Al (aluminum) (space group C2/m) was studied in MACE-MPA-0 (machine-learned potential), where its volume of the conventional unit cell equals 32.94 Å³ and its number of atoms in the cell equals 2.

WNb2Mo4 (space group R3m) was studied in DFT-PBEsol, where its cell volume V (hexagonal axes) equals 344.1 Å³, its number of formula units Z equals 3 and its volume per atom equals 16.38 Å³.

Within PET-OMat-S (machine-learned potential), Ti3ReCo2 (space group P4/mmm) is found to have a unit cell volume (Z = 1) of 83.73 Å³ and a volume per atom of 13.96 Å³.

Within WC, Sc5Sb4Se (space group I4/m) is found to have a volume of the unit cell of 473.9 Å³, a number of atoms in the cell of 20 and a volume per atom of 23.70 Å³.

Na3Cl2Br (space group P-3m1) was studied in DFT-PBEsol, where its volume of the unit cell (Z = 1) equals 139.3 Å³.

Within r2SCAN+U, NaCe2TaO6 (space group P21/c) is found to have a unit cell volume of 274.0 Å³, a number of formula units Z of 2 and a volume per atom of 13.70 Å³.

Within DFT (LDA), BaZn (space group Pm-3m) is found to have a cell volume (2 atoms) of 59.70 Å³.

LaPdAl (space group Pnma) was studied in DFT-r2SCAN, where its volume of the unit cell (Z = 4) equals 263.9 Å³.

HfTi4C5 (space group I4/mmm) was studied in DFT-PBEsol, where its unit-cell volume equals 208.3 Å³ and its number of atoms in the cell equals 20.

HfTaCr (space group Imma) was studied in DFT-r2SCAN, where its unit cell volume (Z = 4) equals 204.9 Å³ and its volume per atom equals 17.07 Å³.

Within DFT-r2SCAN, Ta5TiIn2 (space group I4/mmm) is found to have a unit-cell volume (Z = 2) of 296.6 Å³ and a volume per atom of 18.54 Å³.

Within DFT-HSE06, Ca2Zr3O8 (space group C2/m) is found to have a volume of the unit cell (Z = 2) of 371.5 Å³.

Within DFT-PBE, Nb6Fe7 μ phase is found to have a volume of the conventional unit cell (hexagonal axes, 39 atoms) of 546.3 Å³ and a volume per atom of 14.01 Å³.

Within DFT-HSE06, Ti2GaS (space group R3m) is found to have a unit cell volume (hexagonal axes) of 190.8 Å³ and a number of atoms in the cell of 12.

Within PET-OMat-S (machine-learned potential), ScAgS2 (space group P3m1) is found to have a unit cell volume (4 atoms) of 84.58 Å³.

SrTl3 (space group Pm-3m) was studied in DFT-r2SCAN, where its cell volume V (4 atoms) equals 120.9 Å³.

Ca2Ni3O8 (space group C2/m) was studied in r2SCAN+U+rVV10, where its volume of the unit cell equals 284.4 Å³ and its number of formula units Z equals 2.

Mo9NiSi6 (space group Cm) was studied in r2SCAN+rVV10, where its cell volume V equals 445.4 Å³, its number of formula units Z equals 2 and its volume per atom equals 13.92 Å³.

CsBaSrO6I (space group R3) was studied in DFT-r2SCAN, where its volume of the unit cell (hexagonal axes, 30 atoms) equals 562.9 Å³.

Within r2SCANh, Sr2Mn2O5 (space group Pbam) is found to have a volume of the unit cell (Z = 2) of 223.9 Å³.

BaDyO6I (space group P312) was studied in DFT-r2SCAN (remark: doubtful: the cell isn't fully relaxed), where its cell volume V (9 atoms) equals 151.6 Å³.

AlN (aluminum nitride) (space group P42/mnm) was studied in DFT-PBEsol, where its volume of the conventional unit cell (8 atoms) equals 87.13 Å³.

Within PBE+D3(BJ), cubic cadmium telluride (space group F-43m) is found to have a unit cell volume (Z = 4) of 279.9 Å³ and a volume per atom of 34.99 Å³.

La4SnP (space group P4/mmm) was studied in DFT-r2SCAN, where its unit cell volume equals 198.3 Å³ and its number of formula units Z equals 1.

Within DFT-PBEsol, andradite (Ca3Fe2Si3O12) is found to have a volume of the conventional unit cell of 1747 Å³ and a number of atoms in the cell of 160.

Ir2Pt7 (space group P-31m) was studied in DFT-r2SCAN, where its conventional cell volume equals 135.3 Å³ and its number of formula units Z equals 1.

Within DFT-r2SCAN, Rb2SrCdSb2 (space group P-4m2) is found to have a unit cell volume of 235.4 Å³ and a number of atoms in the cell of 6.

Within PET-OMat-S (machine-learned potential), Cd5MgSe4Te2 (space group P3m1) is found to have a cell volume (12 atoms) of 377.6 Å³.

Within DFT-r2SCAN, Cs2CrF5 (space group P4/mmm) is found to have a unit-cell volume (8 atoms) of 171.8 Å³.

Al4C2SSe (space group I-4) was studied in DFT-r2SCAN, where its volume of the conventional unit cell equals 252.6 Å³, its number of formula units Z equals 2 and its volume per atom equals 15.79 Å³.

Within DFT-r2SCAN, Bi2O2Se (bismuth oxyselenide) (space group I4/mmm) is found to have a volume of the unit cell (Z = 2) of 186.2 Å³.

Within DFT-r2SCAN, EuBi2O6 (space group P-31m) is found to have a cell volume V (9 atoms) of 138.5 Å³.